First-principles data

| Crystal | Space group | Theory | Remark | Result |
|---|---|---|---|---|
| Ti₅SiC₆ | P31m | MACE-MPA-0 (machine-learned potential) | - | unit cell volume (Z = 1) 141.6 Å³ |
| MnCoS₂ | P3m1 | r²SCAN | - | volume of the unit cell 78.56 Å³; number of atoms in the cell 4 |
| ordered W₀.₅Mo₀.₅S₁.₂₅Se₀.₇₅ | P3m1 | GFN1-xTB (tight binding) | - | unit cell volume 216.6 Å³; number of atoms in the cell 12; volume per atom 18.05 Å³ |
| MnFeCu2Te4 | P-42m | GGA-PBEsol | - | cell volume V (Z = 1) 187.4 Å³ |
| wurtzite aluminum antimonide | - | RPBE+D3 | - | unit-cell volume 119.2 Å³; number of formula units Z 2 |
| ScGeSe₃ | R-3 | r²SCAN | - | cell volume V (hexagonal axes, Z = 6) 780.0 Å³; volume per atom 26.00 Å³ |
| thiospinel Rh₂CoS₄ | Fd-3m | r2SCAN+rVV10 | - | unit cell volume 935.2 Å³; number of atoms in the cell 56 |
| cadmium diarsenide | I4₁22 | PET-MAD-S 1.6+D3(BJ) (machine-learned potential) | - | unit-cell volume (Z = 4) 298.8 Å³ |
| MnZnBi₂O₆ | R3 | r2SCAN+U | - | volume of the unit cell (hexagonal axes) 363.0 Å³; number of formula units Z 3 |
| Au₂MgCa₈ | C2/m | r²SCAN | - | unit-cell volume 741.4 Å³; number of formula units Z 2 |
| TiHfSr₂O₆ | Amm2 | rVV10 | - | unit cell volume 270.5 Å³; number of formula units Z 2 |
| tetragonal PbTiO3 | P4mm | r²SCAN | - | unit cell volume 66.20 Å³; number of atoms in the cell 5; volume per atom 13.24 Å³ |
| IrLa₄O₇ | C2/m | r²SCAN | - | unit-cell volume 372.7 Å³; number of atoms in the cell 24 |
| Hf₃Ge₂SiN₈ | R3m | r²SCAN | - | unit cell volume (hexagonal axes) 477.1 Å³; number of formula units Z 3 |
| AgTi₆Sb₂ | P-62m | r²SCAN | - | unit cell volume (Z = 1) 165.3 Å³ |
| Mo₃Nb₅ | Cmmm | GGA-PBEsol | - | cell volume 264.8 Å³; number of atoms in the cell 16; volume per atom 16.55 Å³ |
| iron | I4/mmm | r²SCAN | - | unit cell volume 22.81 Å³; number of atoms in the cell 2 |
| ordered Ga₀.₅Al₀.₅As | C2/m | PBEsol+D3 | - | volume of the conventional unit cell 374.1 Å³; number of atoms in the cell 16 |
| HfTiGe2 | Pmmn | WC | - | cell volume V 137.6 Å³; number of formula units Z 2 |
| VNb₂O₆ | P4₂/mnm | r2SCAN+U | - | cell volume V (Z = 2) 207.9 Å³; volume per atom 11.55 Å³ |
| RuMg₂Ge | F-43m | r²SCAN | - | unit cell volume 247.5 Å³; number of atoms in the cell 16 |
| YScLa₂O₆ | P2₁/c | GGA-PBE | - | cell volume (Z = 2) 291.6 Å³ |
| Zn2Cd4Se3Te3 | P3m1 | LDA | - | unit cell volume 333.6 Å³; number of atoms in the cell 12 |
| ZnAu₂Ni | P4mm | PET-OMat-S (machine-learned potential) | - | cell volume V (4 atoms) 60.36 Å³ |
| rock-salt ZnS | Fm-3m | PET-OMat-S (machine-learned potential) | - | cell volume V 133.4 Å³; number of atoms in the cell 8 |
| ordered W₀.₅Mo₀.₅SSe | Pm | rev-vdW-DF2 | - | cell volume 115.2 Å³; number of atoms in the cell 6; volume per atom 19.20 Å³ |
| cerium(IV) silicate | I4₁/amd | r2SCAN0 | - | unit-cell volume 296.9 Å³; number of atoms in the cell 24; volume per atom 12.37 Å³ |
| YbOsO3 | Cmcm | r²SCAN | - | cell volume V 225.2 Å³; number of formula units Z 4; volume per atom 11.26 Å³ |
| AlMgNi₆C₂ | P4/mmm | PET-MAD-S 1.6 (machine-learned potential) | - | volume of the conventional unit cell 106.8 Å³; number of formula units Z 1 |
| B11 AgZr | - | EAM (force field) | doubtful: it relaxed to a cell whose proportions differ from the given one's by over 8% | cell volume (Z = 2) 81.42 Å³ |
| Ga₂SiO₅ | P-1 | GGA-PBEsol | - | unit-cell volume (Z = 4) 323.2 Å³; volume per atom 10.10 Å³ |
| CoAuIn | Imma | r²SCAN | - | volume of the conventional unit cell 226.3 Å³; number of formula units Z 4 |